| Formula | Space group | Theory | Energy above hull [meV/atom] | Cohesive energy [eV/atom] | States at Fermi level [per eV per atom] | Unenhanced Sommerfeld coefficient [mJ/(mol K²)] | Density [g/cm³] | Formation energy with spin-orbit coupling [eV/atom] |
|---|---|---|---|---|---|---|---|---|
| Sr2PtCuIn4 | Amm2 | r2SCAN | 44 | 3.43 | 0.40 | 7.52 | 7.55 | -0.583 |
| Gd4UN5 | I4/m | r2SCAN | 6 | 6.31 | 0.28 | 6.5 | 10.28 | -1.775 |